DFT results

1. CdZn<sub>2</sub>S<sub>3</sub> [I-4m2], biaxially strained by +3% in the (001) plane, cell otherwise fixed: DFT-PBEsol strain energy 15.74 meV per atom, ⟨σ<sub>∥</sub>⟩ (tension positive) 4.043 GPa
2. indium orthovanadate-III, +1% (001) biaxial strain: DFT-r2SCAN strain energy 1.539 meV per atom, ⟨σ<sub>∥</sub>⟩ (tension positive) 1.817 GPa
3. okayamalite (Ca<sub>2</sub>B<sub>2</sub>SiO<sub>7</sub>), +1% uniaxial strain parallel to [100]: DFT-r2SCAN strain energy 0.739 meV per atom, uniaxial tensile stress (negative in compression) 2.633 GPa
4. alpha-PbO2-type GeO2 [Pbcn], -2% biaxial strain in the (010) plane: rigid-ion Morse (force field) strain energy 13.42 meV per atom, ⟨σ<sub>∥</sub>⟩ (tension positive) -11.75 GPa
5. BaCu<sub>2</sub>SiSe<sub>4</sub> [I222], +1.6% [100] uniaxial strain, lateral dimensions fixed: DFT-PBEsol strain energy 1.330 meV per atom, uniaxial tensile stress (negative in compression) 1.387 GPa
6. KMg4SbBi2 [P4/mmm], +0.8% uniaxial strain along [001]: LAK strain energy 0.195 meV per atom, uniaxial tensile stress (negative in compression) 0.276 GPa
7. GeSb<sub>2</sub>S<sub>4</sub> [R-3m], -3% (0001) biaxial strain: DFT (LDA) strain energy 15.70 meV per atom, ⟨σ<sub>∥</sub>⟩ (tension positive) -4.000 GPa
8. GaAlPAs [Pmm2], -1% (001) biaxial strain: DFT (LDA) strain energy 1.705 meV per atom, ⟨σ<sub>∥</sub>⟩ (tension positive) -1.302 GPa
9. Li7TaO6 [R3], +2.4% biaxial strain in the (0001) plane: PET-OMat-S+D3(BJ) (machine-learned potential) strain energy 5.772 meV per atom, ⟨σ<sub>∥</sub>⟩ (tension positive) 4.134 GPa
10. In<sub>4</sub>GaAsSb<sub>4</sub> [Imm2], +1.2% (001) biaxial strain: DFT-PBEsol strain energy 1.774 meV per atom, ⟨σ<sub>∥</sub>⟩ (tension positive) 0.724 GPa
11. Ca<sub>3</sub>Sb<sub>2</sub>S<sub>4</sub>Te<sub>2</sub> [R-3m], +0.75% (0001) biaxial strain: MACE-MPA-0+D3(BJ) (machine-learned potential) strain energy 0.799 meV per atom, ⟨σ<sub>∥</sub>⟩ (tension positive) 0.651 GPa
12. La<sub>3</sub>SnO [Pm-3m], -1.6% (001) biaxial strain: SevenNet-0 (machine-learned potential) strain energy 3.691 meV per atom, ⟨σ<sub>∥</sub>⟩ (tension positive) -1.490 GPa
13. Ca<sub>2</sub>TiSnPN<sub>3</sub> [Pm], biaxially strained by +2.4% in the (001) plane, cell otherwise fixed: PET-OMAD-S (machine-learned potential) strain energy 12.93 meV per atom, ⟨σ<sub>∥</sub>⟩ (tension positive) 5.530 GPa
14. 1T-SnSe2 [P-3m1], +1.5% biaxial strain in the (10-10) plane: CHGNet 0.3.0+D3(BJ) (machine-learned potential) strain energy 0.466 meV per atom, ⟨σ<sub>∥</sub>⟩ (tension positive) 0.248 GPa
15. SnPt<sub>2</sub>S<sub>3</sub>Se<sub>3</sub> [P3m1], -2.4% (0001) biaxial strain: rVV10 strain energy 12.96 meV per atom, ⟨σ<sub>∥</sub>⟩ (tension positive) -3.994 GPa
16. 2H-stannic sulfide [P-3m1], -3% uniaxial strain parallel to [1-100]: optPBE-vdW strain energy 7.470 meV per atom, uniaxial tensile stress (negative in compression) -3.259 GPa